Simulation summary

When B vacancy in Na2B12I12 in P-1 (site 2i at 0.31 0.52 0.04, in equilibrium with the phases into which the crystal would decompose) is calculated with r2SCAN+rVV10 with HSE06 band edges, the ΔE_f(q = +2) with the Fermi energy at the VBM is 3.56 eV, the ΔE_f(q = +1) with the Fermi energy at the VBM is 3.29 eV, the ΔE_f(q = 0) with the Fermi energy at the VBM is 3.89 eV, the ΔE_f(q = -1) with the Fermi energy at the VBM is 5.23 eV, the ΔE_f(q = -2) with the Fermi energy at the VBM is 8.12 eV and the ΔE_f(q = -3) with the Fermi energy at the VBM is 11.45 eV.
We ran r2SCAN with HSE06 band edges on F substituting for O in strontium metaniobate in P21/c, No. 14 (4e (0.25, 0.14, 0.37), under optimal growth conditions for forming this defect) (remark: further charges may be stable) and found that its ΔE_f(q = +1) with the Fermi energy at the VBM is -3.58 eV.
When a Sb-on-Sc antisite defect in ScSbTe3 in Pnma, No. 62 (under the most favorable growth conditions for the defect) is calculated with r2SCAN+rVV10 with HSE06 band edges (remark: further charges may be stable), the ΔE_f(q = 0) with the Fermi energy at the VBM is 0.09 eV.
When Pb on Zr's site in PbZrO3 in Pbam (in the growth that favours it most) is calculated with r2SCAN with HSE06 band edges, the ΔE_f(q = -1) with the Fermi energy at the VBM is 3.12 eV, the ΔE_f(q = -2) with the Fermi energy at the VBM is 4.75 eV, the ΔE_f(q = -3) with the Fermi energy at the VBM is 8.71 eV and the ΔE_f(q = -4) with the Fermi energy at the VBM is 12.55 eV.
When N substituting for O in YLa3O6 in Ia-3, No. 206 (under the most favorable growth conditions for the defect) is calculated with r2SCAN with HSE06 band edges, the ΔE_f(q = +3) with the Fermi energy at the VBM is -2.14 eV, the ΔE_f(q = +2) with the Fermi energy at the VBM is -1.16 eV, the ΔE_f(q = 0) with the Fermi energy at the VBM is 1.85 eV and the ΔE_f(q = -1) with the Fermi energy at the VBM is 4.03 eV.
When As on Ga's site in GaAl3As4 in P-43m (in the growth that favours it most) is calculated with r2SCAN with HSE06 band edges, the ΔE_f(q = +2) with the Fermi energy at the VBM is 0.01 eV, the ΔE_f(q = +1) with the Fermi energy at the VBM is 0.53 eV, the ΔE_f(q = 0) with the Fermi energy at the VBM is 1.51 eV, the ΔE_f(q = -1) with the Fermi energy at the VBM is 3.63 eV and the ΔE_f(q = -2) with the Fermi energy at the VBM is 5.68 eV.
When a N-on-O antisite defect in Al11O15N in P1, No. 1 (under growth conditions most conducive to the defect, on the 1a site at (0.78, 0.74, 0.99)) is calculated with r2SCAN with HSE06 band edges, the ΔE_f(q = +1) with the Fermi energy at the VBM is 1.19 eV, the ΔE_f(q = 0) with the Fermi energy at the VBM is 2.16 eV and the ΔE_f(q = -1) with the Fermi energy at the VBM is 3.67 eV.
We ran r2SCAN+rVV10 with HSE06 band edges on interstitial H in Ag3SbSe2S2 in C2 (in the growth that favours it most) and found that its ΔE_f(q = +1) with the Fermi energy at the VBM is 0.50 eV, its ΔE_f(q = 0) with the Fermi energy at the VBM is 1.39 eV and its ΔE_f(q = -1) with the Fermi energy at the VBM is 2.30 eV.
When P substituting for Si in ZrSi2O6 in C2/c, No. 15 (under the most favorable growth conditions for the defect) is calculated with r2SCAN with HSE06 band edges (remark: further charges may be stable), the ΔE_f(q = +1) with the Fermi energy at the VBM is -3.70 eV, the ΔE_f(q = 0) with the Fermi energy at the VBM is 1.33 eV and the ΔE_f(q = -1) with the Fermi energy at the VBM is 7.74 eV.
We ran r2SCAN with HSE06 band edges on a Ga vacancy defect in AlGaO3 in Pna21, No. 33 (under growth conditions most conducive to the defect, on the 4a site at (0.18, 0.84, 0.19)) and found that its ΔE_f(q = +3) with the Fermi energy at the VBM is 3.56 eV, its ΔE_f(q = +1) with the Fermi energy at the VBM is 4.31 eV, its ΔE_f(q = -1) with the Fermi energy at the VBM is 7.04 eV, its ΔE_f(q = -2) with the Fermi energy at the VBM is 7.89 eV and its ΔE_f(q = -3) with the Fermi energy at the VBM is 11.03 eV.
When interstitial H in Sr2CoTaO6 in Fm-3m (in the growth that favours it most) is calculated with r2SCAN with HSE06 band edges, the ΔE_f(q = +1) with the Fermi energy at the VBM is -1.15 eV and the ΔE_f(q = 0) with the Fermi energy at the VBM is 1.83 eV.
When Al on Si's site in Ca2ZrTiSi2O10 in P-1 (in the growth that favours it most) is calculated with r2SCAN with HSE06 band edges, the ΔE_f(q = +2) with the Fermi energy at the VBM is 0.93 eV and the ΔE_f(q = -1) with the Fermi energy at the VBM is 3.26 eV.
When an O vacancy defect in WSrBa2O6 in R-3, No. 148 (under the most favorable growth conditions for the defect) is calculated with r2SCAN with HSE06 band edges (remark: further charges may be stable), the ΔE_f(q = +2) with the Fermi energy at the VBM is -6.12 eV and the ΔE_f(q = +1) with the Fermi energy at the VBM is -2.60 eV.
We ran r2SCAN+rVV10 with HSE06 band edges on H at an interstitial site in aluminium thiophosphate in P-42c, No. 112 (under the most favorable growth conditions for the defect) (remark: further charges may be stable) and found that its ΔE_f(q = +1) with the Fermi energy at the VBM is 0.07 eV, its ΔE_f(q = 0) with the Fermi energy at the VBM is 1.98 eV and its ΔE_f(q = -1) with the Fermi energy at the VBM is 3.89 eV.
We ran r2SCAN with HSE06 band edges on interstitial La in Ta3LaO9 in Pnma, No. 62 (under the most favorable growth conditions for the defect) and found that its ΔE_f(q = +3) with the Fermi energy at the VBM is -8.19 eV.
When Ni on V's site in Ca2V2O7 in C2/m (in the growth that favours it most) is calculated with r2SCAN with HSE06 band edges, the ΔE_f(q = -3) with the Fermi energy at the VBM is 12.79 eV.
When H at an interstitial site in Hf3O3N2 in Cm, No. 8 (under the most favorable growth conditions for the defect) is calculated with r2SCAN with HSE06 band edges (remark: further charges may be stable), the ΔE_f(q = +1) with the Fermi energy at the VBM is -1.19 eV and the ΔE_f(q = -1) with the Fermi energy at the VBM is 4.45 eV.
When a substitutional Sb impurity in diamond (carbon) (under the most favorable growth conditions for the defect) is calculated with r2SCAN with HSE06 band edges (remark: further charges may be stable), the ΔE_f(q = +1) with the Fermi energy at the VBM is 12.39 eV and the ΔE_f(q = 0) with the Fermi energy at the VBM is 17.45 eV.
We ran r2SCAN+rVV10 with HSE06 band edges on a Te-on-Zn antisite defect in ZnCd4Te5 in R3m, No. 160 (under the most favorable growth conditions for the defect) and found that its ΔE_f(q = +2) with the Fermi energy at the VBM is 0.68 eV, its ΔE_f(q = +1) with the Fermi energy at the VBM is 0.71 eV, its ΔE_f(q = 0) with the Fermi energy at the VBM is 1.00 eV, its ΔE_f(q = -1) with the Fermi energy at the VBM is 2.25 eV and its ΔE_f(q = -2) with the Fermi energy at the VBM is 3.61 eV.
We ran r2SCAN with HSE06 band edges on Cl substituting for O in scheelite lutetium orthoniobate in I41/a, No. 88 (under the most favorable growth conditions for the defect) and found that its ΔE_f(q = 0) with the Fermi energy at the VBM is 2.67 eV and its ΔE_f(q = -1) with the Fermi energy at the VBM is 6.99 eV.
When N substituting for S in InAsS3 in Cmc21, No. 36 (under growth conditions most conducive to the defect, on the 4a site at (0, 0.08, 0.34)) is calculated with r2SCAN+rVV10 with HSE06 band edges, the ΔE_f(q = +1) with the Fermi energy at the VBM is 3.44 eV, the ΔE_f(q = 0) with the Fermi energy at the VBM is 3.23 eV and the ΔE_f(q = -1) with the Fermi energy at the VBM is 3.25 eV.
We ran r2SCAN with HSE06 band edges on an Al vacancy defect in Al4CdAs4Se in R3m, No. 160 (under growth conditions most conducive to the defect, on the 3a site at (0, 0, 0.59)) (remark: further charges may be stable) and found that its ΔE_f(q = +1) with the Fermi energy at the VBM is 2.44 eV, its ΔE_f(q = 0) with the Fermi energy at the VBM is 2.99 eV, its ΔE_f(q = -1) with the Fermi energy at the VBM is 3.73 eV, its ΔE_f(q = -2) with the Fermi energy at the VBM is 4.54 eV and its ΔE_f(q = -3) with the Fermi energy at the VBM is 6.15 eV.
When O substituting for F in Ba3NF3 in P21/m, No. 11 (Wyckoff 2e, x = 0.01, y = 0.25, z = 0.11, equilibrated with the competing phases the compound would decompose into) is calculated with r2SCAN with HSE06 band edges (remark: further charges may be stable), the ΔE_f(q = -1) with the Fermi energy at the VBM is 1.78 eV.
We ran r2SCAN+rVV10 with HSE06 band edges on Te on Bi's site in Sm3Au3Bi4 in I-43d (in the growth that favours it most) and found that its ΔE_f(q = +1) with the Fermi energy at the VBM is 0.24 eV and its ΔE_f(q = 0) with the Fermi energy at the VBM is 1.01 eV.
We ran r2SCAN+rVV10 with HSE06 band edges on H at an interstitial site in CdKSb in P4/nmm, No. 129 (under the most favorable growth conditions for the defect) and found that its ΔE_f(q = +1) with the Fermi energy at the VBM is 1.40 eV, its ΔE_f(q = 0) with the Fermi energy at the VBM is 1.76 eV and its ΔE_f(q = -1) with the Fermi energy at the VBM is 2.21 eV.
We ran r2SCAN+rVV10 with HSE06 band edges on a Nb vacancy defect in Nb3SBr7 in P3m1, No. 156 (under the most favorable growth conditions for the defect) (remark: further charges may be stable) and found that its ΔE_f(q = -1) with the Fermi energy at the VBM is 2.73 eV and its ΔE_f(q = -2) with the Fermi energy at the VBM is 4.32 eV.
We ran r2SCAN with HSE06 band edges on Sm substituting for Bi in monoclinic BiBa2SbO6 (under the most favorable growth conditions for the defect) and found that its ΔE_f(q = 0) with the Fermi energy at the VBM is 0.08 eV, its ΔE_f(q = -1) with the Fermi energy at the VBM is 3.45 eV and its ΔE_f(q = -2) with the Fermi energy at the VBM is 5.88 eV.
When Li on Zn's site in BaZn(BO3)F in P-6 (in the growth that favours it most) is calculated with r2SCAN with HSE06 band edges (remark: further charges may be stable), the ΔE_f(q = 0) with the Fermi energy at the VBM is 1.47 eV and the ΔE_f(q = -1) with the Fermi energy at the VBM is 3.08 eV.
We ran r2SCAN with HSE06 band edges on O substituting for Sb in SmLi3Sb2 in P-3m1, No. 164 (under the most favorable growth conditions for the defect) and found that its ΔE_f(q = +1) with the Fermi energy at the VBM is 1.80 eV and its ΔE_f(q = 0) with the Fermi energy at the VBM is 1.87 eV.
We ran r2SCAN with HSE06 band edges on Co substituting for Zr in ZrMg4N4 in P-1, No. 2 (under the most favorable growth conditions for the defect) and found that its ΔE_f(q = 0) with the Fermi energy at the VBM is 2.06 eV, its ΔE_f(q = -1) with the Fermi energy at the VBM is 3.70 eV and its ΔE_f(q = -2) with the Fermi energy at the VBM is 6.33 eV.
When H at an interstitial site in GaSc3Te6 in Cmc21, No. 36 (under the most favorable growth conditions for the defect) is calculated with r2SCAN+rVV10 with HSE06 band edges, the ΔE_f(q = +1) with the Fermi energy at the VBM is 1.21 eV and the ΔE_f(q = -1) with the Fermi energy at the VBM is 1.66 eV.
We ran r2SCAN+rVV10 with HSE06 band edges on Ag substituting for Cd in cadmium(II) telluride in P6422, No. 181 (under the most favorable growth conditions for the defect) and found that its ΔE_f(q = 0) with the Fermi energy at the VBM is 0.74 eV and its ΔE_f(q = -1) with the Fermi energy at the VBM is 0.76 eV.